Computed values

We ran r2SCAN+U on orthorhombic BiMnO3 and found that its density is 8.56 g/cm3. Experiment gives BiMnO3 (perovskite) a density of 8.43 g/cm³ (from unit-cell volume).